Calculated properties

TaNbMoP₃ (space group Amm2); HSE12s; density of states within about 0.4 eV of the Fermi level 0.240 states/eV per atom
C₁₀H₁₄B₂Cl₄N₂O₄Pt (space group P-1); r2SCAN+rVV10; electron density of states mass 4.4 m_e; effective density of conduction states at 300 K 2.3e+20 per cm³; distance to the next conduction band 0.10 eV; hole mass 11 m_e; hole density of states mass 13 m_e; effective density of valence states at 300 K 1.2e+21 per cm³
Y₅GeSi₂ (space group I4/mcm); DFT-r2SCAN; plasma frequency 1.88 eV; rms Fermi velocity 1.84 ×10⁵ m/s; resistivity times mean free path 28.8 ×10⁻¹⁶ Ω m²; lowest plasma frequency 1.57 eV; highest plasma frequency 2.02 eV; resistivity times mean free path along best axis 25.1 ×10⁻¹⁶ Ω m²
YSi3N5 (space group P212121), V on Y's site, in the growth that favours it most; r2SCAN with HSE06 band edges (remark: further charges may be stable); formation energy with Fermi level in mid gap 2.86 eV
(1 0 2)-oriented V₆AlGe surface (space group P4/mmm); DFT-r2SCAN; surface energy 2.38 J/m2
Zr₃SeTe₅ (space group P3m1); mBEEF; density of states within about 0.2 eV of the Fermi level 0.204 states/eV per atom
VTiNbS₆ (space group R3); PBEsol+DMFT; largest lasting moment of a d shell in the paramagnet 0.953 μB; largest instantaneous moment of a d shell 1.968 μB; mass enhancement of the quasiparticles 1.665
melt-quenched amorphous Fe₆₁Co₂₇B₁₂; DFT-r2SCAN (remark: a learned potential made the glass); density 7.77 g/cm³
MgFeRh (space group P4/nmm); DFT-r2SCAN; net moment 1.17 μB/atom
Ba₃SrCu₄O₆ (space group P1); r2SCANh; calculated band gap 3.05 eV
chalcopyrite CuBSe₂; r2SCAN+rVV10; volume 16.7 Å³/atom
cubic SrTiO3 (space group Pm-3m), Gd substituting for Ti, 12.5% Gd; DFT-HSE06; calculated gap between filled and empty levels 0.000 eV; net spin moment of the cell 6 μB; largest spin moment on one atom 6.692 μB